DFT results

compound & symmetry & case & method & remark & result \\
\hline
In2Ga2P3As & Amm2 & neutral P-on-In antisite, 32-atom cell, from the pure elements & LDA & doubtful: it includes the strain energy of another functional's geometry & ΔE$_{f}$ 2.3 eV \\
GaSi$_{2}$Sb & I$\bar{4}$2d, No. 122 & - & r²SCAN+rVV10 & - & formation energy 0.1 eV per atom \\
KCd$_{2}$Zn$_{2}$As$_{2}$P & R$\bar{3}$m, No. 166 & - & r²SCAN + SOC & - & spin splitting ΔE$_{VB}$ 0.00 meV; linear-in-k valence-band spin-splitting parameter 0.00 eV Å; magnitude of the conduction-band spin splitting 0.00 meV; spin-splitting parameter α of the conduction band 0.00 eV Å \\
Nb2MnFe & Fm-3m & - & r²SCAN + SOC & - & Mn orbital magnetic moment (spin quantization axis along c) -0.001 Bohr magnetons; Fe orbital magnetic moment (spin quantization axis along c) 0.028 Bohr magnetons; Mn orbital moment for magnetization along the a axis -0.003 Bohr magnetons \\
Cu$_{3}$Sn(001) surface & I4/mmm, No. 139 & outermost layer 2 Cu, subsurface CuSn & r²SCAN & - & work function 4.3 eV \\
Nb$_{5}$Sb$_{9}$Se$_{20}$ & P1, No. 1 & - & r²SCAN+D4 & - & interlayer sliding barrier 1.29 meV/Å²; sliding barrier ΔE$_{slide}$ (larger value if there are two inequivalent gaps) 1.29 meV/Å² \\
CsRuS$_{2}$ & C2/m, No. 12 & - & r²SCAN+rVV10 & - & net spin moment 0.0 μB/atom \\
Mn$_{5}$Co$_{3}$ & Cmmm, No. 65 & - & r²SCAN & - & colour parameter L* 77; a* value 2; colour coordinate b* 0.00; chroma in the CIE L*a*b* colour space 2 \\